Simulation summary

rhombohedral Sr4CoRe2O12 [No. 166]
functional: r2SCAN+U
ab-plane effective electron mass: 1.9 m_e
c-axis electron effective mass: 5.3 m_e

tetragonal CaAg2F8 [No. 124]
functional: r²SCAN
ab-plane effective electron mass: 4.0 m_e
c-axis electron effective mass: 1.4 m_e

rhombohedral CsZr2(PO4)3 [No. 167]
functional: r²SCAN
ab-plane effective electron mass: 5.0 m_e
c-axis electron effective mass: 5.6 m_e

monoclinic C13H9ClOS [No. 4]
functional: r2SCAN+rVV10
me*[010]: 2.3 m_e
electron mass 21° off the [101] direction: 2.7 m_e
electron effective mass at 34° from the a axis: 4.5 m_e